First-principles data

crystal & space group & case & method & result \\
\hline
tetragonal TaPdAl & I4mm & - & HSE06 hybrid DFT & volume 15 Å³ per atom \\
orthorhombic Li$_{2}$PdH$_{3}$ & Immm & spin-orbit: if heavy & r²SCAN with the coupling to phonons & r2SCAN electronic specific heat coefficient γ, including any spin-orbit correction 3.04 mJ/(mol K²) \\